Computed values

Ge2 Pt1 S1 Se5 [Cm] by DFT-LDA (remark: doubtful: it includes the strain energy of another functional's geometry) → energy of formation -0.29 eV/atom
In2 Pd8 Te1 [P4/mmm] by r²SCAN → electrons per atom (filled shells, Pd 4d) 9.3, band centre from the Fermi level (filled shells, Pd 4d) -2.80 eV, electrons per atom (filled shells, In 5s) 1.1, band centre from the Fermi level (filled shells, In 5s) -6.00 eV, electrons per atom (filled shells, In 5p) 1.9, band centre from the Fermi level (filled shells, In 5p) -3.75 eV
As2 S6 Sn1 Tl2 [P-3] by HSE06 + SOC → undoped conductivity over relaxation time (900 K) 0.00039 ×10¹⁸ per Ω m s
Sc (0001) deposited on Pd-terminated PdCoO2 (0001) (delafossite type) by r2SCAN+rVV10 (remark: this method failed its lab check) → work of separation 5.83 J/m², work of adhesion (at most twice the metal's surface energy) 3.00 J/m², contact angle 0 degrees
B1 Pd3 [P6_322], (10-11) face, a half-occupied layer of Pd termination above Pd and Pd by r²SCAN → surface energy 1.60 J/m2
Ba2 Cu1 O6 Os1 [I4/mmm] by HSE → sizes of the largest moments within atomic spheres (Os) 0.90 μB, sizes of the largest moments within atomic spheres (Cu) 0.79 μB, sizes of the largest moments within atomic spheres (O) 0.16 μB
Br12 Sn5 Sr1 [C2/m] by r2SCAN+rVV10 → electrons per atom (filled shells, Sn 5s) 2.0, band centre from the valence band top (filled shells, Sn 5s) -4.93 eV, electrons per atom (filled shells, Sn 5p) 1.4, electrons per atom (filled shells, Br 4p) 5.4, band centre from the valence band top (filled shells, Br 4p) -2.33 eV
cubic Sc2O3 [Ia-3], F on O's site next to Si on Sc's site by HSE → transition level above valence band (+2/0) 4.69 eV, transition level below conduction band (+2/0) 1.00 eV, transition level above valence band (0/-2) 5.29 eV, transition level below conduction band (0/-2) 0.41 eV
Co1 Pd4 Pt1 [C2/m] by r²SCAN → elastic constant (C11) 309 GPa, elastic constant (C12) 149 GPa, elastic constant (C13) 126 GPa, elastic constant (C22) 296 GPa, elastic constant (C23) 127 GPa, elastic constant (C33) 326 GPa
D023 Pd3In by G0W0@r2SCAN → lifetime of electrons at 2 eV by G0W0 10.7 fs, inelastic mean free path of electrons at 2 eV by G0W0 10.9 nm, inelastic mean free path of electrons at 5 eV by G0W0 2.8 nm, lifetime of holes at 2 eV by G0W0 4.0 fs, inelastic mean free path of holes at 2 eV by G0W0 0.7 nm
C18H13Br [P-1] by r2SCAN+rVV10 → bulk modulus 11 GPa
Fe1 Na1 O4 P1 [Pnma] by r2SCAN+U shifted to the HSE06 gap → onset of direct absorption at 1 per μm 4.24 eV, calculated onset above band gap 0.04 eV, onset of direct absorption at 10 per μm 5.69 eV, direct absorption at 589 nm 0.00 per μm, efficiency of an ideal solar cell 0.5 μm thick by direct absorption 0.0 %
orthorhombic black P by optPBE-vdW → lowest optical phonon at the zone centre (negative if imaginary) 133.5 cm⁻¹
NiGa2Al6 [P-62m] by r²SCAN → shear modulus 59.1 GPa, Young's modulus 145 GPa, Poisson ratio 0.23, density 4.20 g/cm³, hydrostatic bulk modulus 87.6 GPa, universal anisotropy index 0.23
Ba3 Ca1 O9 Ru2 [P-3m1], neutral ruthenium vacancy, Ru-rich by r²SCAN → unrelaxed formation energy 11.35 eV, change of net moment 2 μB
C3 Hf2 Ti2 [C2/m], (001) face by r²SCAN → surface energy 2.27 J/m2